Computed values

crystal	symmetry	case	functional	remark	result
Fe2Pd6Au	C2/m	-	DFT (r2SCAN)	-	ΔHf -0.13 eV per atom
B1 O3 Sb1	P2_1/c	-	r2SCAN+rVV10	-	ΔE_hull 34 meV per atom; cohesive energy per atom 5.53 eV per atom; calculated density 4.60 g cm⁻³; formation energy E_f calculated with spin–orbit coupling (SOC) -1.989 eV per atom
Sb2 Se2 Te1	R3m	Sn_Sb defect, 3a site at x = 0, y = 0, z = 0.21, growth conditions giving the lowest defect formation energy	r2SCAN+rVV10 with HSE06 band edges	-	defect formation energy ΔHD,q (q = 0, EF = EV) 0.29 eV; defect formation energy ΔHD,q (q = -1, EF = EV) 0.29 eV
C6H10NO5P	P-1	-	r2SCAN+rVV10	-	effective mass of holes at 11° to the a-axis 5.2 m0; mh* (14° from b*) 12 m0; hole effective mass mh* at 11° from the (001) normal 18 m0
Ag1 Bi1 Ca1 Te3	P3m1	-	DFT (r2SCAN)	-	volume 31.5 Å³/atom
Ga1 Mo1 O6 Sb1	P4_2nm	-	r2SCAN shifted to the HSE06 gap	-	theoretical excess of the optical onset over the energy gap 0.13 eV; direct absorption onset at α = 10 μm⁻¹ 2.07 eV; α_dir(589 nm) 16 per μm; limiting efficiency of a 0.5-micrometre-thick solar cell based on the direct absorption spectrum 20.0 %
O6 Pb2 Sr1 Ti1	F-43m	-	SevenNet-0 (machine-learned potential)	-	ΔHf -1.99 eV per atom
Ba12 Bi1 Pd6	Im-3	-	DFT (r2SCAN)	-	volume 39.2 Å³/atom
KAu	Pm-3m	-	DFT (r2SCAN)	-	potassium 3p occupation number per atom 6.0; K 3p-band center vs. EF (occupied states) -14.70 eV; gold 5d occupation number per atom 9.9; Au 5d-band center vs. EF (occupied states) -3.29 eV
Ga2 Ho1	P6/mmm	-	DFT (r2SCAN)	-	bare plasma frequency ωpl 4.97 eV; square root of the mean-square Fermi velocity 7.36 ×10⁵ m/s; λ × ρ0 15.2 ×10⁻¹⁶ Ω m²; minimum plasma frequency 4.35 eV; maximum Drude plasma frequency 5.25 eV; ρλ along the most favorable axis 14.0 ×10⁻¹⁶ Ω m²
Np1 O6 Pt1 Rb2	I4/mmm	-	DFT (r2SCAN)	-	mean Bader charge on rubidium atoms 0.88 e; mean Bader charge on platinum atoms 1.31 e; mean Bader charge on neptunium atoms 2.87 e; mean Bader charge on oxygen atoms -0.99 e
Al1 Cu5 Zr6	Immm	-	DFT (r2SCAN)	-	theoretical band gap 0.00 eV
Li2 P1 Rb1	R-3m	-	hybrid DFT (HSE06)	doubtful: it includes the strain energy of another functional's geometry	ΔHf -0.59 eV per atom
B2 C1 La1 Ni2	I4/mmm	-	MACE-MPA-0 (machine-learned potential)	-	lowest optical-branch frequency at the BZ center (negative for an imaginary mode) 110.6 1/cm
Ca1 Cr1 F5	C2/c	-	r2SCAN+rVV10	-	largest local spin magnetic moment μ_spin 2.519 μB
Al2 Ca4 O11 Si2	C2	Mg_Al defect	r2SCAN with HSE06 band edges	further charges may be stable	emission linewidth at room temperature for electron capture by the 0 charge state 0.77 eV